crystal & space group & method & result \\
\hline
GaSnBr3 & R3c & r2SCAN+rVV10 & minimum Sn–Br interatomic distance 2.78 angstrom; minimum Ga–Br interatomic distance 3.00 angstrom \\
tetragonal CsRh₂As₂ & I4/mmm, no. 139 & r2SCAN & minimum Rh–As interatomic distance 2.42 angstrom; minimum Cs–As interatomic distance 3.69 angstrom \\
triclinic C₈H₁₀O₃ & P-1, no. 2 & r2SCAN+rVV10 & minimum H–O interatomic distance 1.01 angstrom; minimum C–H interatomic distance 1.08 angstrom; minimum C–O interatomic distance 1.23 angstrom; C–C nearest-neighbor distance 1.36 angstrom \\
La4Au2O & Cmce & r2SCAN & minimum La–O interatomic distance 2.52 angstrom; minimum La–Au interatomic distance 2.93 angstrom \\
orthorhombic NbCoAl & Amm2, no. 38 & r2SCAN & Co–Co nearest-neighbor distance 2.38 angstrom; minimum Co–Al interatomic distance 2.40 angstrom; minimum Nb–Co interatomic distance 2.73 angstrom; Nb–Nb nearest-neighbor distance 2.80 angstrom \\
monoclinic CaP₂S₆ & C2/c, no. 15 & r2SCAN & minimum P–S interatomic distance 1.96 angstrom; minimum Ca–S interatomic distance 2.81 angstrom \\
monoclinic Sm₂(C₄O₄)₃·4H₂O & P2₁/c, no. 14 & r2SCAN+rVV10 & minimum H–O interatomic distance 0.98 angstrom; minimum C–O interatomic distance 1.24 angstrom; minimum Sm–O interatomic distance 2.35 angstrom \\
orthorhombic Li₄CoF₆ & Cmcm, no. 63 & r2SCAN+U & minimum Li–F interatomic distance 1.92 angstrom; minimum Co–F interatomic distance 2.03 angstrom \\
monoclinic BaYBS₄ & P2₁/m, no. 11 & r2SCAN & minimum B–S interatomic distance 1.93 angstrom; minimum Y–S interatomic distance 2.72 angstrom; minimum Ba–S interatomic distance 3.11 angstrom \\
Ni2RhTe3 & P21/m & r2SCAN+rVV10 & minimum Ni–Te interatomic distance 2.43 angstrom; minimum Rh–Te interatomic distance 2.62 angstrom \\
Ca3Cu3Ga & C2/m & r2SCAN & Cu–Cu nearest-neighbor distance 2.42 angstrom; minimum Cu–Ga interatomic distance 2.49 angstrom; minimum Ca–Cu interatomic distance 2.99 angstrom \\
orthorhombic Ca₂SnS₄ & Pbam, no. 55 & r2SCAN & minimum Sn–S interatomic distance 2.49 angstrom; minimum Ca–S interatomic distance 2.81 angstrom \\